Calculated properties

r2SCAN predicts that the Fe(IO3)3 (11-20) surface [P6_3] (terminated by a half layer of Fe over O) has an empty surface states below conduction bottom of 0.16 eV and a tensile surface stress averaged over directions of -0.1 N/m.
r2SCAN gives Hf2ZrC2N [P6_3/mmc] a bulk modulus of 251 GPa.
PET-OMat-S (machine-learned potential) predicts that Co3N [P-6m2] (remark: without LO-TO splitting) has a highest zone-center phonon frequency of 489 cm-1.
r2SCAN gives Sm(SO4)(OH) [P21/c] (at 300 K) a frequency below which heat is carried (50%) of 54 cm-1 and a frequency below which heat is carried (90%) of 162 cm-1.